DFT results

CsHgScCl6 (P312) | HSE | unit cell volume (Z = 1) 310.9 Å³ | volume per atom 34.55 Å³
orthorhombic Ba$_{2}$N$_{2}$O$_{2}$W (#62) | r²SCAN | unit cell volume (28 atoms) 528.9 Å³ | volume per atom 18.89 Å³
rhombohedral BiCl$_{6}$Na$_{2}$Tl (#146) | r2SCAN+rVV10 | unit cell volume (hexagonal axes) 845.4 Å³ | number of formula units Z 3
B2 NiSi (#221) | r²SCAN | unit cell volume (Z = 1) 21.93 Å³
tetragonal Cu$_{2}$GaInS$_{4}$ (#82) | GGA-PBE | unit cell volume 327.5 Å³ | number of formula units Z 2 | volume per atom 20.47 Å³
Mg2ZnAs2 (P21/m) | r²SCAN | unit cell volume (10 atoms) 203.9 Å³
BaAuO2 (P63/mmc) | r2SCAN+D3(BJ) | unit cell volume (8 atoms) 183.6 Å³
monoclinic BiCl$_{5}$LiTl (#15) | r2SCAN+rVV10 | unit cell volume (Z = 4) 927.0 Å³ | volume per atom 28.97 Å³
trigonal KPS$_{2}$ (#164) | GGA-PBEsol | unit cell volume (Z = 1) 82.94 Å³
trigonal Au$_{2}$CaGa$_{2}$Sr (#164) | r2SCAN+SOC | unit cell volume 138.0 Å³ | number of formula units Z 1
Cu(IO3)3 (P63) | r2SCAN+rVV10 | unit cell volume 364.3 Å³ | number of atoms in the cell 26
monoclinic HfO$_{5}$W (#6) | PET-MAD-S 1.6 (machine-learned potential) | unit cell volume (7 atoms) 94.40 Å³
CuMgMo2N3 (P-3m1) | r²SCAN | unit cell volume 436.0 Å³ | number of atoms in the cell 42
hexagonal La$_{2}$MgP$_{2}$Te (#187) | PET-OMat-S (machine-learned potential) | unit cell volume (6 atoms) 206.6 Å³ | volume per atom 34.44 Å³
tetragonal AlN$_{2}$Y (#123) | r²SCAN | unit cell volume 48.29 Å³ | number of formula units Z 1
orthorhombic Au$_{3}$Mg$_{2}$Pt$_{3}$ (#47) | r²SCAN | unit cell volume (Z = 1) 128.6 Å³
orthorhombic Cu$_{2}$GeHgS$_{2}$Te$_{2}$ (#42) | r²SCAN | unit cell volume (Z = 4) 773.4 Å³
Zr2Au4Cd3 (P-3m1) | PET-MAD-S 1.6 (machine-learned potential) | unit cell volume 175.1 Å³ | number of atoms in the cell 9
trigonal BaCHF$_{2}$ (#147) | r2SCAN+rVV10 | unit cell volume (Z = 12) 859.8 Å³
rhombohedral CdCs$_{2}$O$_{6}$S$_{2}$ (#166) | GGA-PBEsol | unit cell volume (hexagonal axes) 575.0 Å³ | number of atoms in the cell 33
rhombohedral Fe$_{3}$O$_{6}$Zn (#148) | r2SCAN+U | unit cell volume (hexagonal axes, Z = 6) 608.4 Å³
B2 AlRu | HSE | unit cell volume (Z = 1) 26.26 Å³ | volume per atom 13.13 Å³
HfTiNb2Ge (I-4m2) | r²SCAN | unit cell volume 359.0 Å³ | number of formula units Z 4
orthorhombic Cl$_{2}$Nb$_{3}$O$_{11}$Ta$_{2}$ (#38) | r2SCAN+D4 | unit cell volume (Z = 2) 563.0 Å³